| crystal | space group | method | energy above hull [meV/atom] | cohesive energy [eV/atom] | states at Fermi level [per eV per atom] | unenhanced Sommerfeld coefficient [mJ/(mol K²)] | density [g/cm³] |
|---|---|---|---|---|---|---|---|
| LaIn2Al | P4/mmm | r²SCAN | 99 | 3.54 | 0.54 | 5.12 | 6.46 |